Simulation summary

| Compound | Symmetry | Functional | Longitudinal speed of sound in a polycrystal [km/s] | Transverse speed of sound in a polycrystal [km/s] | Elastic Debye temperature [K] |
|---|---|---|---|---|---|
| lanthanum aluminum sulfide (La<sub>3</sub>AlS) | Pm-3m | MACE-MPA-0 (machine-learned potential) | 4.048 | 2.090 | 217.8 |
| vanadium manganese silicide (V<sub>5</sub>Mn<sub>6</sub>Si) | Cmmm | PBEsol | 7.562 | 4.110 | 608.8 |
| Hf-Au-Cu compound HfAuCu<sub>4</sub> | F-43m | PET-MAD-S 1.6 (machine-learned potential) | 4.419 | 2.439 | 339.7 |
| Zn4SeSTe2 | I-4 | PBEsol | 4.224 | 2.253 | 259.3 |